DFT results

Task: estimate the r2SCAN meta-GGA result for Pd2TeS (P-4m2, #115).
Answer: cell volume 92.24 Å³, number of formula units Z 1 and volume per atom 23.06 Å³